{"compound": "LiMg2Pt3Sb3", "space_group": "P3m1", "method": "r²SCAN", "formation energy from the elements [eV atom⁻¹]": -0.74}
{"compound": "Au3AgO6", "space_group": "#1", "method": "r²SCAN+rVV10", "formation energy from the elements [eV atom⁻¹]": -0.16}
{"compound": "LaCuZnAs2", "space_group": "P3m1", "method": "r²SCAN", "mass density [g/cc]": 6.56, "energy relative to competing phases [meV atom⁻¹]": 2, "cohesive energy of the solid [eV atom⁻¹]": 3.86}
{"compound": "WLi3O3N", "space_group": "#217", "method": "r²SCAN", "formation energy from the elements [eV atom⁻¹]": -1.97}
{"compound": "Lu2Cs3Cl9", "space_group": "#160", "method": "GGA-PBE", "formation energy from the elements [eV atom⁻¹]": -2.24}
{"compound": "cubic FeVSb", "system": "at 8 GPa", "method": "HSE", "calculated smallest direct gap [eV]": 2.188}
{"compound": "Na2KAsS4", "space_group": "#121", "method": "HSEsol", "calculated band gap [eV]": 3.13}
{"compound": "Pb2CGe", "space_group": "#160", "method": "GGA-PBEsol", "formation energy from the elements [eV atom⁻¹]": 1.02}
{"compound": "TcTiH", "space_group": "#123", "method": "r²SCAN", "formation energy from the elements [eV atom⁻¹]": -0.25}
{"compound": "Ra(N3)2", "space_group": "I422", "method": "r²SCAN", "mean atomic volume [A^3/atom]": 18.4}
{"compound": "ZrBe2F8", "space_group": "#119", "system": "temperature: 300", "method": "Boltzmann equation in PET-OMAD (on a structure that the potential relaxed and DFT didn't)", "isotropic average of the lattice thermal conductivity κ_l at 300 K from MLP-based BTE calculations [W/mK]": 6.00, "highest principal lattice thermal conductivity at 300 K from the Peierls–Boltzmann equation with a machine-learned force field [W/mK]": 7.50, "lattice thermal conductivity along the least conductive direction at 300 K (BTE, machine-learned potential) [W/mK]": 5.20, "max-to-min anisotropy ratio of the phonon thermal conductivity at 300 K from BTE calculations with a machine-learned force field": 1.45, "mean lattice contribution to the thermal conductivity at 300 K with all elements monoisotopic (Boltzmann equation, machine-learnt potential) [W/mK]": 6.00, "average phonon linewidth as a percentage of frequency at 300 K from a BTE calculation with a machine learning potential (MLP) [%]": 2.0}
{"compound": "Hg2Pd", "space_group": "#123", "method": "LDA", "remark": "without LO-TO splitting", "ω_max(Γ) [1/cm]": 192}